Computed values

1. Hg3ZnTeSe3 in Cm: PET-OMat-S (machine-learned potential) volume 30.3 Å3/atom
2. GaSCl in Pmn21, at 300 K: r²SCAN+rVV10 phonon thermal conductivity in the a direction inside one 100 nm grain 5.5 W/m·K, phonon thermal conductivity in the b direction inside one 100 nm grain 0.57 W/m·K, intragrain lattice thermal conductivity along c for a grain size of 100 nm 2.0 W/m·K
3. Co0.762Ni0.238Si2 in Fm-3m, random mixed crystal: r2SCAN volume 12.6 Å3/atom
4. HgCaNa2Sb2 in Pmc2_1: r²SCAN+rVV10 hole eff. mass (a direction) 0.11 m_e, c-axis hole mass mh,c 0.92 m_e, hole effective mass along b 25 m_e